When CGa₄Cl₆O (R3m, No. 160) is calculated with rVV10, the lowest q = 0 optical phonon frequency ν_opt (minus sign if imaginary) is -57.26 cm⁻¹. When AgAlSe2 (P3m1) (-1.5% uniaxial strain along [1-100]) is calculated with PBEsol, the E(ε) − E(0) is 1.261 meV per atom and the axial stress under uniaxial loading (tensile positive) is -1.279 GPa. When VBiEuO₅ (P-1, No. 2) is calculated with r2SCAN, the volume magnetization μ0M is 0.66 T and the spin polarization ratio at the Fermi level is 100 %. We ran r²SCAN+rVV10 on MnCuRb₂S₄ (Fddd, No. 70) and found that its V/N is 25.4 Å³ per atom.